First-principles data

RuSi₂ [Cmce] / r2SCAN / Ru–Si nearest-neighbor distance: 2.44 Å
LiRhSnZn [F4̄3m] / r2SCAN / Li–Sn nearest-neighbor distance: 2.70 Å / Li–Zn nearest-neighbor distance: 2.70 Å / Rh–Zn nearest-neighbor distance: 2.70 Å